First-principles data

[r2SCAN meta-GGA] Cu2SiS3 [#36]: volume of the conventional unit cell = 418.8 Å³, number of formula units Z = 4, volume per atom = 17.45 Å³
[PET-OMat-S (machine-learned potential)] GaAl2BSb4 [#25]: unit-cell volume = 215.7 Å³, number of atoms in the cell = 8, volume per atom = 26.97 Å³
[r2SCAN meta-GGA] Sr3V2O8 [#166]: unit cell volume (hexagonal axes, Z = 3) = 548.3 Å³
[PET-MAD-S 1.6 (machine-learned potential)] CaSbI [#69]: volume of the conventional unit cell (24 atoms) = 792.7 Å³, volume per atom = 33.03 Å³
[r2SCANh] BaHgSe2 [#29]: unit cell volume (Z = 4) = 519.7 Å³
[r2SCAN meta-GGA] Cu3Au-type TiIr3: cell volume (4 atoms) = 57.10 Å³
[rev-vdW-DF2] Ga5AlAs6 [#156]: unit cell volume = 279.8 Å³, number of formula units Z = 1, volume per atom = 23.32 Å³
[r2SCAN+rVV10] C20H24Cl6Sn2 [#2]: conventional cell volume = 595.4 Å³, number of formula units Z = 1
[r2SCAN meta-GGA] Y9Co8Ga2Al5 [#6]: volume of the unit cell (24 atoms) = 454.6 Å³, volume per atom = 18.94 Å³
[r2SCAN meta-GGA] Mo5NbRh2 [#115]: cell volume (Z = 1) = 124.1 Å³
[r2SCAN meta-GGA] MoN2 [#227] (remark: doubtful): volume of the conventional unit cell = 608.5 Å³, number of atoms in the cell = 24
[r2SCAN+D3(BJ)] Be2Ge2PAs3 [#5]: unit cell volume = 301.8 Å³, number of formula units Z = 2